Simulation summary

crystal; symmetry; functional; computed bandgap Eg for a single spin orientation [eV]
Ni2CoFe3(PO4)6; R3, rhombohedral; HSE06; 2.76